Simulation summary

| Compound | Symmetry | System | lab value | Functional | Remark | E_form [eV per atom] |
|---|---|---|---|---|---|---|
| rubidium strontium chloride RbSrCl₃ | Pnma | - | - | r2SCAN+rVV10 | - | -2.68 |
| lithium strontium rhenium nitride LiSr₂ReN₄ | I-4 | - | - | DFT-PBE | - | -0.69 |
| LiCrF4 | Cmmm | - | - | DFT-r2SCAN | - | -3.13 |
| SiP | F-43m | - | SiP (Cmc21): formation enthalpy -15 kcal/mol | DFT-r2SCAN | - | 0.24 |
| scandium zirconium aluminum silicide Sc₃ZrAl₂Si₄ | Amm2 | - | - | DFT-PBE | - | -0.70 |
| Cs8I7 | Fm-3m | - | - | DFT-r2SCAN | - | -1.64 |
| bismuth chloride BiCl₃ | P6₃/mmc | - | BiCl3 (phase not stated): formation enthalpy -379 kJ/mol, or -0.982 eV/atom (298 K) | r2SCAN+rVV10 | - | -1.12 |
| Th₂N₂Te | I4/mmm | - | - | r2SCAN+rVV10 | - | -2.12 |
| Ce2Si3B | P6/mmm | - | - | DFT-PBE | - | -0.62 |
| Ni2Mn3O8 | P63mc | - | - | r2SCAN+U | - | -1.64 |
| LuScInN3 | I4mm | - | - | DFT-PBEsol | - | -1.26 |
| Ba(BrO₃)₂ | Cm | - | Ba(BrO3)2 (phase not stated): formation enthalpy -0.82705 eV/atom (298 K) | optB86b-vdW | - | -0.75 |
| MgAs₂P₂ | P2₁/c | - | - | DFT-r2SCAN | - | -0.32 |
| W-Ru-Pt compound W₂RuPt | Pmm2 | - | - | PET-OMAD-S (machine-learned potential) | - | -0.13 |
| NiMo2O7 | C2 | - | - | r2SCAN+U | - | -1.77 |
| zirconium niobium carbide ZrNbC | R3m | - | - | AM05 | doubtful: it includes the strain energy of another functional's geometry | -0.55 |
| niobium nickel boride NbNiB | Cmcm | - | - | DFT-r2SCAN | - | -0.59 |
| lanthanum iodide LaI₂ | P6₃/mmc | - | - | r2SCAN+rVV10 | - | -1.65 |
| Rh-Zn-Al compound Rh₂ZnAl | P4/mmm | - | - | DFT-r2SCAN | - | -0.86 |
| sodium lutetium scandium oxide Na₄Lu₃ScO₈ | C2 | - | - | DFT-r2SCAN | - | -3.06 |
| CrAsO₃ | P6₃mc | - | - | r2SCAN+U | - | -1.79 |
| uranium cobalt silicide UCo₂Si₂ | I4/mmm | no spin | - | DFT-r2SCAN | - | -0.48 |
| wurtz-stannite Li₂CdGeS₄ | - | - | - | r2SCAN+rVV10 | - | -1.00 |
| Sc₅N₃S₃ | Cm | - | - | DFT-r2SCAN | - | -2.04 |
| palladium boride Pd₂B | Pnnm | - | - | DFT-r2SCAN | - | -0.28 |
| ytterbium silver antimonide YbAgSb | Pnma | - | - | DFT-r2SCAN | - | -0.77 |
| ilmenite-type MgGeO3 | R-3 | - | MgGeO3 (phase not stated): formation enthalpy -1208.3 kJ/mol (298 K) | DFT-r2SCAN | - | -2.34 |
| calcium manganese silicide CaMn₂Si₂ | I4/mmm | - | - | DFT-r2SCAN | - | -0.49 |
| yttrium scandium copper germanide YScCu₂Ge₂ | P-3m1 | - | - | DFT-r2SCAN | - | -0.72 |
| copper chloride CuCl | P3₁21 | - | CuCl (nantokite, F-43m): formation enthalpy -137.2 kJ/mol (298 K) | DFT-r2SCAN | - | -0.49 |
| MgPo₂ | P4₂/mnm | - | - | rev-vdW-DF2 | - | -0.05 |
| thallium lead telluride Tl₄PbTe₃ | I4/mcm | - | - | DFT-r2SCAN | - | -0.41 |